First-principles data

ZrTa₈Nb₂ [C2/m, No. 12] by r2SCAN => reflection dip wavelength λ_dip 540 nm, reflectivity at the dip 40 %
BaZnGeSe₄ [Ama2, No. 40] by r2SCAN+rVV10 and r2SCAN => phonon frequency ω of the mode with the highest Raman intensity 209 cm-1, percentage of the total Raman spectral area in the strongest line 25, Raman efficiency of the strongest peak 1900 ×10⁻⁹ per cm per sr, Raman scattering efficiency dS/dΩ summed over all modes 7700 ×10⁻⁹ per cm per sr, Tr(ε∞)/3 5.66
Cu2Mn3S4 [Cc] by HSE06 => calculated bandgap energy 2.3 eV
Au3GaSn [P21/m] by LDA (remark: doubtful: it includes the strain energy of another functional's geometry) => formation energy from the elements -0.1 eV atom⁻¹